DFT results

intermetallic MgYAg6 (C2/m, monoclinic), neutral silver monovacancy (next to 8 Ag, 1 Mg and 3 Y), 32-atom host supercell
functional: EV93
DOS near E_F (about ±0.4 eV): 0.413 states/eV per atom

intermetallic Pd13Tl3 (Pmm2, orthorhombic)
functional: DFT-r2SCAN
net magnetization: 0.00 μB/atom

orthorhombic indium orthovanadate, native oxygen interstitial
functional: r2SCAN with HSE06 band edges
E_ZPL (electron capture, initial charge +1): 3.02 eV
lattice reorganization energy λ (e⁻ capture, initial q = +1): 1.21 eV
average phonon energy for electron capture in charge state +1: 76 meV
classical energy barrier to non-radiative electron capture by the defect in charge state +1: 0.67 eV
vertical emission energy for radiative electron capture by the +1 state: 1.81 eV
emission linewidth at 300 K for electron capture by the +1 charge state: 0.75 eV

lutetium cobalt boride (Lu3Co11B4) (P6/mmm, hexagonal)
functional: DFT-r2SCAN
hull distance: 31 meV/atom
cohesion energy: 5.30 eV/atom
density ρ: 9.78 g/cm^3

strontium gallium oxide (Sr8Ga2O) (C2/m, monoclinic)
functional: r2SCAN+rVV10
absolute value of the nuclear quadrupole coupling constant of oxygen: 2.29 MHz
highest zero-field quadrupole resonance frequency of the O nuclei: 0.653 MHz

calcium gold fluoride (CaAu2F12) (C2, monoclinic)
functional: r2SCAN+rVV10
44 component of the elastic stiffness tensor in Voigt notation: 8.0 GPa
55 component of the elastic stiffness tensor in Voigt notation: 12.4 GPa
66 component of the elastic stiffness tensor in Voigt notation: 6.6 GPa
15 component of the elastic stiffness tensor in Voigt notation: 3.5 GPa
25 component of the elastic stiffness tensor in Voigt notation: -4.5 GPa
35 component of the elastic stiffness tensor in Voigt notation: -2.2 GPa

zirconium titanium nitride (ZrTi2N4) (Cmcm, orthorhombic)
functional: DFT-r2SCAN
rigidity modulus: 167 GPa
tensile modulus: 413 GPa

ScLaPt2Al2 (P-3m1), at 4 GPa
functional: DFT-HSE06
DOS near E_F (about ±0.2 eV): 0.456 states/eV per atom

zirconium tin oxide (Zr3Sn7O20) (Cmmm, orthorhombic)
functional: DFT-r2SCAN
static dielectric constant: 15.3

intermetallic ZrPtZnIn (F-43m, cubic)
functional: DFT-r2SCAN
intensity reflection coefficient at 450 nm: 48 %
intensity reflection coefficient at 550 nm: 47 %
intensity reflection coefficient at 633 nm: 45 %
intensity reflection coefficient at 650 nm: 48 %

As2BeGe (I-42d, tetragonal)
functional: DFT-r2SCAN
average on-site force constant of Be: 131 N/m
average on-site force constant of Ge: 202 N/m
average on-site force constant of As: 185 N/m

Bi2FeO8Sb(010) surface (Cmmm, orthorhombic), terminated by 2 O, with Bi2FeSbO4 beneath
functional: DFT-r2SCAN
O surface-atom displacement along the outward normal, referenced to the slab center: -0.27 Å